At the MACE-MPA-0 (machine-learned potential) level, VMoCSi [P3m1] shows a unit-cell volume (Z = 1) of 47.85 Å³.
According to DFT (r2SCAN), La2Pt4AgAl3 [P-4m2] has a unit-cell volume (Z = 1) of 198.0 Å³.
At the DFT (r2SCAN) level, Pr3ZnPO4 [R-3m] shows a cell volume (hexagonal axes) of 917.5 Å³, a number of formula units Z of 6 and a volume per atom of 16.99 Å³.
At the DFT (r2SCAN) level, cubic nickel(II) chromite shows a cell volume V (Z = 8) of 571.2 Å³ and a volume per atom of 10.20 Å³.